First-principles data

Calculations on Ag₃Sn₂ [C2/m, monoclinic] with MACE-MPA-0 (machine-learned potential) (remark: doubtful) yield a unit-cell volume (10 atoms) of 224.9 Å³.
With MACE-MPA-0+D3(BJ) (machine-learned potential), we obtain for BaSrZrTiO₆ [I4̄, tetragonal] a cell volume of 270.9 Å³ and a number of formula units Z of 2.
With Stillinger-Weber (force field), we obtain for Zn2Cd4Te5Se [Cm] a cell volume V of 742.3 Å³, a number of formula units Z of 2 and a volume per atom of 30.93 Å³.
With DFT (r2SCAN), we obtain for La2FeSb4 [P-4m2] a cell volume (Z = 1) of 200.1 Å³.